compound & space group & theory & AFQMC correction to the cohesive energy [eV/atom] \\
\hline
rhombohedral double perovskite Ba₂BiSbO₆ & - & AFQMC on cohesion (against r2SCAN) & 0.00 \\
wulfenite (PbMoO₄) & - & AFQMC on cohesion (against r2SCAN) & 0.07 \\
BaMg2O3 & C2/m & AFQMC on cohesion (against r2SCAN) & -0.08 \\
MoAuGeP₃ & R3m & AFQMC on cohesion (against r2SCAN+rVV10) & -0.02 \\